Calculations on La2ScPt2 [P4/mbm] with DFT-r2SCAN yield an electric field gradient (EFG) Vzz at lanthanum nuclei of -8.66 ×10²¹ V/m², a ηQ(La) of 0.10, a La NQCC (absolute value) of 43.1 MHz, a highest nuclear quadrupole resonance frequency of lanthanum of 9.24 MHz, an electric field gradient (EFG) Vzz at scandium nuclei of 2.75 ×10²¹ V/m² and a ηQ(Sc) of 0.00. With DFT-r2SCAN, we obtain for SrRhPdAl5 [Imm2] an electric field gradient (EFG) Vzz at strontium nuclei of 6.77 ×10²¹ V/m², a ηQ(Sr) of 0.15, a Sr NQCC (absolute value) of 49.9 MHz, a highest nuclear quadrupole resonance frequency of strontium of 8.30 MHz, an electric field gradient (EFG) Vzz at palladium nuclei of 1.24 ×10²¹ V/m² and a ηQ(Pd) of 0.73. With r2SCAN+rVV10, we obtain for CaY6Te8 [Fm-3m] an electric field gradient (EFG) Vzz at calcium nuclei of 0.00 ×10²¹ V/m², an electric field gradient (EFG) Vzz at yttrium nuclei of -0.87 ×10²¹ V/m² and a ηQ(Y) of 0.76. Calculations on LaMg2Zn2Ga2 [R-3m] with DFT-r2SCAN yield an electric field gradient (EFG) Vzz at gallium nuclei of 1.45 ×10²¹ V/m², a ηQ(Ga) of 0.00, a Ga NQCC (absolute value) of 5.98 MHz and a highest nuclear quadrupole resonance frequency of gallium of 2.99 MHz. Calculations on ScCo2RhC [P4/mmm] with DFT-r2SCAN yield an electric field gradient (EFG) Vzz at scandium nuclei of 0.83 ×10²¹ V/m², a ηQ(Sc) of 0.00, a Sc NQCC (absolute value) of 4.40 MHz, a highest nuclear quadrupole resonance frequency of scandium of 0.942 MHz, an electric field gradient (EFG) Vzz at cobalt nuclei of -2.21 ×10²¹ V/m² and a ηQ(Co) of 0.88. Calculations on Y2Pt6P [R-3m] with DFT-r2SCAN yield an electric field gradient (EFG) Vzz at yttrium nuclei of 2.36 ×10²¹ V/m², a ηQ(Y) of 0.00, an electric field gradient (EFG) Vzz at phosphorus nuclei of -1.64 ×10²¹ V/m² and a ηQ(P) of 0.00. Calculations on Ca3Hf2ZrP6 [C2/m] with DFT-r2SCAN yield an electric field gradient (EFG) Vzz at hafnium nuclei of -4.31 ×10²¹ V/m², a ηQ(Hf) of 0.01, a Hf NQCC (absolute value) of 351 MHz, a highest nuclear quadrupole resonance frequency of hafnium of 75.3 MHz, an electric field gradient (EFG) Vzz at zirconium nuclei of -1.68 ×10²¹ V/m² and a ηQ(Zr) of 0.02. Calculations on Mg30MnAlO32 [P4/mmm] with r2SCAN+U yield an electric field gradient (EFG) Vzz at manganese nuclei of 9.53 ×10²¹ V/m², a ηQ(Mn) of 0.93, a Mn NQCC (absolute value) of 76.1 MHz, a highest nuclear quadrupole resonance frequency of manganese of 20.3 MHz, an electric field gradient (EFG) Vzz at aluminum nuclei of -3.34 ×10²¹ V/m² and a ηQ(Al) of 0.01. Calculations on La2P4O13 [C2221] with DFT-r2SCAN yield an electric field gradient (EFG) Vzz at lanthanum nuclei of -5.41 ×10²¹ V/m², a ηQ(La) of 0.66, a La NQCC (absolute value) of 27.0 MHz and a highest nuclear quadrupole resonance frequency of lanthanum of 5.51 MHz. Calculations on FrSnSe3 [P-1] with r2SCAN+rVV10 yield an electric field gradient (EFG) Vzz at francium nuclei of 11.3 ×10²¹ V/m², a ηQ(Fr) of 0.48, an electric field gradient (EFG) Vzz at tin nuclei of -6.14 ×10²¹ V/m² and a ηQ(Sn) of 0.48. Calculations on Sc2VC3 [Pbam] with DFT-r2SCAN yield an electric field gradient (EFG) Vzz at vanadium nuclei of 4.49 ×10²¹ V/m², a ηQ(V) of 0.63, a V NQCC (absolute value) of 5.65 MHz and a highest nuclear quadrupole resonance frequency of vanadium of 1.16 MHz. Calculations on Sc4MgIn3 [Pmma] with DFT-r2SCAN yield an electric field gradient (EFG) Vzz at magnesium nuclei of -1.20 ×10²¹ V/m², a ηQ(Mg) of 0.01, a Mg NQCC (absolute value) of 5.79 MHz and a highest nuclear quadrupole resonance frequency of magnesium of 1.74 MHz. With DFT-r2SCAN, we obtain for Mo3Rh2Ir3 [Immm] an electric field gradient (EFG) Vzz at rhodium nuclei of 0.59 ×10²¹ V/m². Calculations on Ba2YReO6 [Fm-3m] with DFT-r2SCAN yield an electric field gradient (EFG) Vzz at barium nuclei of 0.00 ×10²¹ V/m², an electric field gradient (EFG) Vzz at yttrium nuclei of 0.00 ×10²¹ V/m², an electric field gradient (EFG) Vzz at rhenium nuclei of 0.00 ×10²¹ V/m², an electric field gradient (EFG) Vzz at oxygen nuclei of 2.27 ×10²¹ V/m², a ηQ(O) of 0.00 and an O NQCC (absolute value) of 1.41 MHz. Calculations on ZrMoAl6 [P4/mmm] with DFT-r2SCAN yield an electric field gradient (EFG) Vzz at zirconium nuclei of -3.51 ×10²¹ V/m², a ηQ(Zr) of 0.00, a Zr NQCC (absolute value) of 15.0 MHz, a highest nuclear quadrupole resonance frequency of zirconium of 4.49 MHz, an electric field gradient (EFG) Vzz at molybdenum nuclei of -14.6 ×10²¹ V/m² and a ηQ(Mo) of 0.00. With DFT-r2SCAN, we obtain for Ba2YBiO6 [R-3] an electric field gradient (EFG) Vzz at barium nuclei of 3.39 ×10²¹ V/m², a ηQ(Ba) of 0.00, a Ba NQCC (absolute value) of 19.3 MHz, a highest nuclear quadrupole resonance frequency of barium of 9.67 MHz, an electric field gradient (EFG) Vzz at yttrium nuclei of 1.07 ×10²¹ V/m² and a ηQ(Y) of 0.00. Calculations on RbNdTe4 [P4/nbm] with r2SCAN+rVV10 yield an electric field gradient (EFG) Vzz at rubidium nuclei of -1.54 ×10²¹ V/m², a ηQ(Rb) of 0.00, a Rb NQCC (absolute value) of 4.96 MHz, a highest nuclear quadrupole resonance frequency of rubidium of 2.48 MHz, an electric field gradient (EFG) Vzz at tellurium nuclei of 72.6 ×10²¹ V/m² and a ηQ(Te) of 0.15. With r2SCAN+rVV10, we obtain for C12H20N10O6Zn [P-1] an electric field gradient (EFG) Vzz at zinc nuclei of -4.10 ×10²¹ V/m², a ηQ(Zn) of 0.19, a Zn NQCC (absolute value) of 12.1 MHz and a highest nuclear quadrupole resonance frequency of zinc of 3.60 MHz. Calculations on YSc3Mg4 [P4/mmm] with DFT-r2SCAN yield an electric field gradient (EFG) Vzz at yttrium nuclei of -0.48 ×10²¹ V/m², a ηQ(Y) of 0.00, an electric field gradient (EFG) Vzz at magnesium nuclei of 0.06 ×10²¹ V/m², a ηQ(Mg) of 0.44, a Mg NQCC (absolute value) of 0.302 MHz and a highest nuclear quadrupole resonance frequency of magnesium of 0.088 MHz. With r2SCAN+rVV10, we obtain for TaWTeSe3 [Pm] an electric field gradient (EFG) Vzz at tantalum nuclei of -16.7 ×10²¹ V/m², a ηQ(Ta) of 0.16, a Ta NQCC (absolute value) of 1282 MHz, a highest nuclear quadrupole resonance frequency of tantalum of 274 MHz, an electric field gradient (EFG) Vzz at tungsten nuclei of -15.4 ×10²¹ V/m² and a ηQ(W) of 0.23. With DFT-r2SCAN, we obtain for TlHPO3 [P21/c] an electric field gradient (EFG) Vzz at thallium nuclei of -7.00 ×10²¹ V/m², a ηQ(Tl) of 0.92, an electric field gradient (EFG) Vzz at hydrogen nuclei of 2.19 ×10²¹ V/m², a ηQ(H) of 0.14, a H NQCC (absolute value) of 0.151 MHz and a highest nuclear quadrupole resonance frequency of hydrogen of 0.118 MHz. Calculations on Cs5AgO [C2/c] with DFT-r2SCAN yield an electric field gradient (EFG) Vzz at silver nuclei of -2.03 ×10²¹ V/m², a ηQ(Ag) of 0.50, an electric field gradient (EFG) Vzz at oxygen nuclei of 1.32 ×10²¹ V/m², a ηQ(O) of 0.98, an O NQCC (absolute value) of 0.816 MHz and a highest nuclear quadrupole resonance frequency of oxygen of 0.217 MHz. With DFT-r2SCAN, we obtain for CuCrTiSe4 [Imma] an electric field gradient (EFG) Vzz at copper nuclei of -1.05 ×10²¹ V/m², a ηQ(Cu) of 0.72, a Cu NQCC (absolute value) of 5.61 MHz, a highest nuclear quadrupole resonance frequency of copper of 3.04 MHz, an electric field gradient (EFG) Vzz at chromium nuclei of -1.01 ×10²¹ V/m² and a ηQ(Cr) of 0.80. Calculations on CsPtO2 [Cmcm] with r2SCAN+rVV10 yield an electric field gradient (EFG) Vzz at cesium nuclei of 5.48 ×10²¹ V/m², a ηQ(Cs) of 0.82, a Cs NQCC (absolute value) of 0.455 MHz, a highest nuclear quadrupole resonance frequency of cesium of 0.090 MHz, an electric field gradient (EFG) Vzz at oxygen nuclei of 4.57 ×10²¹ V/m² and a ηQ(O) of 0.27.